{"formula": "IrScY", "sg": "P-62m", "case": "(10-10) slab, thickness t = 12.2 Å", "xc": "HSE", "remark": "doubtful: it includes the strain energy of another functional's geometry", "surface formation energy [J m⁻²]": 1.1}
{"formula": "Sn₂Y", "sg": "Cmcm", "case": "(111) slab", "xc": "GGA-PBEsol", "surface formation energy [J m⁻²]": 1.0}
{"formula": "Ga₃NbTi₄", "sg": "I4/mmm", "case": "(100) slab, thickness t = 8.7 Å", "xc": "HSE", "remark": "doubtful: it includes the strain energy of another functional's geometry", "surface formation energy [J m⁻²]": 2.0}
{"formula": "Li2Mn3O7", "sg": "P-1", "case": "(1-10) surface", "xc": "r²SCAN", "surface formation energy [J m⁻²]": 0.5}
{"formula": "Sr3Au4Cu2", "sg": "C2/m", "case": "(110) surface, 8.3 Å film", "xc": "r²SCAN+D3(BJ)-ATM+SOC", "surface formation energy [J m⁻²]": 1.0}
{"formula": "Al₂Sc", "sg": "P6/mmm", "case": "(11-20) slab, thickness t = 8.9 Å", "xc": "GGA-PBEsol", "surface formation energy [J m⁻²]": 1.4}
{"formula": "anti-Th3P4-type Y₄Sb₃", "case": "(100) slab, half a layer of Sb termination above 2 Y", "xc": "r²SCAN+rVV10", "surface formation energy [J m⁻²]": 1.1}
{"formula": "C₆H₃B₃F₉K₃", "sg": "P-1", "case": "(001) slab, F termination above F and B", "xc": "r²SCAN+rVV10", "surface formation energy [J m⁻²]": 0.2}